hybrid DFT (HSE06) predicts that Na5SiP3 (P21/c, no. 14) has a theoretical bandgap of 2.03 eV.